Simulation summary

Compound; Space group; System; Method; Remark; Result
orthorhombic caesium tellurate; Pnma, no. 62; -; r2SCAN meta-GGA; -; "elastic shear modulus 7 GPa; modulus of elasticity in tension 19 GPa"
TaNb2Fe; I4/mmm; -; r2SCAN meta-GGA; -; formation energy 0.03 eV/atom
orthorhombic BaIrBi3; Pmn2_1, no. 31; -; r2SCAN+rVV10; -; average interband ε₂ between 800 and 2500 nm 29
orthorhombic Zr3FeB7; Cmcm, no. 63; -; r2SCAN meta-GGA; -; maximum integrated spin magnetization within an atomic sphere 1.40 Bohr magnetons
S substituting for Si at the C54-TiSi2(010)/Si(001) interface; -; 1.35×10¹⁴ per cm²; HSE06 hybrid DFT; "the contact is strongly strained; an idealized interface; the same calculation in r2SCAN failed its lab check"; "energy difference ΔE for Si-site substitution in bulk-like Si, measured from the main interface site 2.77 eV; solute energy relative to the main interface site (Si site, third atomic layer on the Si side) 0.45 eV; E(Si site, 1st atomic layer of Si) − E(main interface site) 0.00 eV; ΔE(X_Si, layer 2 of C54-TiSi2), referenced to the main interface site 0.09 eV; impurity energy on the silicon sublattice deep inside the C54-TiSi2 layer, measured from the main interface site 0.90 eV"
RhIrPt2; I-4m2; -; r2SCAN meta-GGA; -; "EFG V_zz (Rh) 0.64 ×10²¹ V/m²; EFG asymmetry parameter η at the Rh site 0.00"
BaScO3; Pm-3m; -; HSE06 hybrid DFT; -; size of the largest magnetic moment inside any oxygen atomic sphere 0.35 Bohr magnetons
orthorhombic MoFeAs; Pnma, no. 62; -; r2SCAN meta-GGA; -; "elastic stiffness C11 286 GPa; elastic stiffness C12 155 GPa; elastic stiffness C13 114 GPa; elastic stiffness C22 228 GPa; elastic stiffness C23 106 GPa; elastic stiffness C33 333 GPa"
triclinic C11H7NO6; P-1, no. 2; -; r2SCAN+rVV10; -; "average Bader volume of C 8.9 Å³; average Bader volume of H 6.0 Å³; average Bader volume of O 15.5 Å³; average Bader volume of N 7.1 Å³"
Hf4Ru3Cu; Pmmm; -; r2SCAN meta-GGA; -; "reflectance at 450 nm 43 %; reflectance at 550 nm 52 %; reflectance at 633 nm 56 %; reflectance at 650 nm 56 %"
rhombohedral Zr2TeI2; R3m, no. 160; -; rev-vdW-DF2; -; "mass per unit volume 6.69 g/cm3; energy relative to the most stable decomposition products 8 meV atom⁻¹; density of states at the Fermi level 0.13 per eV per atom"
CaCu5-type YNi5; -; -; r2SCAN meta-GGA; -; N(E_F) 0.72 per eV per atom
tetragonal Y3MgRu2; P4/mmm, no. 123; 99Ru Mössbauer spectrum; r2SCAN meta-GGA; -; "δ_IS (Ru, rel. to Ru metal) -0.11 mm/s; e²qQ for Ru 0.16 mm/s; EFG V_zz (Ru) 2.11 ×10²¹ V/m²; EFG asymmetry parameter η at the Ru site 0.00"
orthorhombic TiMoNi; Fmmm, no. 69; -; EAM (force field); without LO-TO splitting; highest optical phonon frequency at Γ 345 cm-1
hexagonal Fe6ZnGe; P-6m2, no. 187; -; r2SCAN + SOC; -; "magnetocrystalline anisotropy constant -0.68 MJ/m³; MAE -0.069 meV per magnetic atom; net spin magnetization 1.82 T"
La3ONTe2; Pnma; -; r2SCAN+rVV10; -; "La 5d PDOS per atom integrated over occupied states 1.6; centre of gravity of the occupied La 5d states with respect to the top of the valence band -2.39 eV; La 4f PDOS per atom integrated over occupied states 0.2; centre of gravity of the occupied La 4f states with respect to the top of the valence band -1.39 eV; O 2p PDOS per atom integrated over occupied states 4.7; centre of gravity of the occupied O 2p states with respect to the top of the valence band -3.06 eV"
orthorhombic Fe5CoPt4; Pmmm, no. 47; -; r2SCAN meta-GGA; -; "ρλ product along the least favorable axis 15.1 ×10⁻¹⁶ Ω m²; spin polarization P of the electric current 57 %"
tetragonal LiBeP; P4/nmm, no. 129; holes in the valence band; HSE06 + SOC; -; "Seebeck coefficient at room temperature and a carrier concentration of 1e+18 cm⁻³ 565 μV/K; Seebeck coefficient at room temperature and a carrier concentration of 1e+19 cm⁻³ 367 μV/K; Seebeck coefficient at room temperature and a carrier concentration of 1e+20 cm⁻³ 175 μV/K; Seebeck coefficient at room temperature and a carrier concentration of 1e+21 cm⁻³ 42 μV/K"
Sc5Co2Cu; I4/mcm; -; r2SCAN meta-GGA; -; "average Bader volume of Sc 13.1 Å³; average Bader volume of Co 25.6 Å³; average Bader volume of Cu 28.8 Å³"
Ag6W3O8(TeO3)4; C2/c; -; r2SCAN meta-GGA; -; energy spacing of the two uppermost valence bands 0.00 eV
InAlO3; P63/mmc; (10-12) surface, ending in half a plane of O over AlO; r2SCAN meta-GGA; -; surface energy 1.49 J/m2
Na3Sb(10-10)/Y2SiO5(11-1) heterojunction; -; -; r2SCAN+rVV10 with HSE06 band edges; -; "valence-band offset (Na3Sb minus Y2SiO5) 4.10 eV; conduction-band offset (Na3Sb minus Y2SiO5) -1.57 eV"
orthorhombic SrInSn4; Immm, no. 71; neutral In vacancy, 24-atom cell, from the pure elements; r2SCAN+SOC; doubtful: it includes the strain energy of another functional's geometry; formation energy 0.09 eV
Sc2Ti5O13; P-1; -; r2SCAN meta-GGA; -; "mass per unit volume 4.10 g/cm3; energy relative to the most stable decomposition products 25 meV atom⁻¹; cohesive energy 6.86 eV/atom"